{"formula": "NbSSe", "sg": "R3m", "xc": "PBE+D3(BJ)", "conventional cell volume (hexagonal axes) [Å³]": 177.9, "number of formula units Z": 3}
{"formula": "cubic Ti2YLaSe6", "sg": "Fm-3m", "xc": "RPBE", "conventional cell volume [Å³]": 995.7, "number of atoms in the cell": 40}
{"formula": "tetragonal Ir5Sc2GeB2", "sg": "P4/mbm", "xc": "DFT-r2SCAN", "conventional cell volume [Å³]": 268.0, "number of formula units Z": 2, "volume per atom [Å³]": 13.40}
{"formula": "monoclinic Sc3Sb2Te", "sg": "C2/c", "xc": "DFT-r2SCAN", "conventional cell volume [Å³]": 613.4, "number of formula units Z": 4, "volume per atom [Å³]": 25.56}